MS2 run on CaCuZnAl (space group R3m) finished: unit cell volume (hexagonal axes) = 239.4 Å³, number of atoms in the cell = 12
r2SCAN+D4 run on N (space group R-3c) finished: volume of the unit cell (hexagonal axes) = 1046 Å³, number of atoms in the cell = 48
rev-vdW-DF2 run on InAlPAs (space group Cc) finished: unit cell volume = 396.2 Å³, number of formula units Z = 4, volume per atom = 24.76 Å³
PBEsol run on L12 Ni₃Ge finished: cell volume V (Z = 1) = 43.83 Å³
r²SCAN run on Rb₄Li₂BiSb (space group Amm2) finished: unit-cell volume = 649.0 Å³, number of atoms in the cell = 16, volume per atom = 40.56 Å³
r2SCAN+rVV10 run on magnesium telluride (space group Fm3̄m) finished: volume of the conventional unit cell (8 atoms) = 208.1 Å³, volume per atom = 26.01 Å³
PBE+U run on GdFe₆Sn₆ (space group P6/mmm) finished: conventional cell volume (Z = 1) = 229.8 Å³, volume per atom = 17.68 Å³
PBEsol run on Ti₃MoC₄ (space group R3̄m) finished: cell volume V (hexagonal axes) = 238.4 Å³, number of atoms in the cell = 24